| formula | symmetry | theory | result |
|---|---|---|---|
| VNi3(001)/SiS2(010) junction | - | r2SCAN+rVV10 | minimum atom–atom distance between film and substrate 2.12 angstrom; interface dipole potential step ΔV -0.34 eV |
| Ca6HfO8 | #225 | r2SCAN | cohesive energy including spin-orbit coupling 6.10 eV per atom |